First-principles data

HfZrO4 in P-1
functional: r2SCAN meta-GGA
1D u_rms(Hf) at 0 K: 0.026 Å
1D u_rms(Zr) at 0 K: 0.031 Å
1D u_rms(O) at 0 K: 0.053 Å

TaTi2 in P63/mmc
functional: HSE06 hybrid DFT
average volume per atom: 17.3 Å^3/atom

rhombohedral Bi2Ge3Se6 in R3m
functional: r2SCAN+rVV10
% change in a per 1% change in cell volume: 0.18
percentage change in lattice constant c for a volume change of 1%: 0.64

monoclinic Ba2Cu2S3 in C2/m, holes
functional: r2SCAN with spin–orbit coupling
remark: The undoped crystal's own electrons and holes change the coefficient by 10 μV/K or more up to 10¹⁸ per cm³ at 600 K and up to 10¹⁹ at 900 K, and the second set's often at heavier doping and lower temperature too. Those values, of which some even have their sign reversed, hang on the gap, and on giving electrons and holes the same relaxation time. r2SCAN usually makes a gap too narrow. HSE06 gives these bands a gap of 1.49 eV
peak relaxation-time-normalized power factor at 300 K: 9.6 ×10¹⁰ W/(m K² s)
peak relaxation-time-normalized power factor at 600 K: 28 ×10¹⁰ W/(m K² s)
peak relaxation-time-normalized power factor at 900 K: 43 ×10¹⁰ W/(m K² s)